interface of Pb$_{0.5}$Ba$_{0.5}$TiO$_3$ with KNbO$_3$ on a (001) KNbO$_3$ substrate | a dielectric-dependent hybrid + spin-orbit coupling (remark: this method failed a lab check: barrier for electrons) | conduction band step from Pb0.5Ba0.5TiO3 to KNbO3: -0.381 eV
interface of In$_{0.3125}$Ga$_{0.6875}$As$_{0.875}$Sb$_{0.125}$ with GaAs on a (001) GaAs substrate | HSE06 + spin-orbit coupling | conduction band step from In$_{0.3125}$Ga$_{0.6875}$As$_{0.875}$Sb$_{0.125}$ to GaAs: 0.273 eV | valence band step from GaAs to In$_{0.3125}$Ga$_{0.6875}$As$_{0.875}$Sb$_{0.125}$: 0.348 eV | theoretical E$_g$(In$_{0.3125}$Ga$_{0.6875}$As$_{0.875}$Sb$_{0.125}$): 0.684 eV | theoretical E$_g$(GaAs): 1.30 eV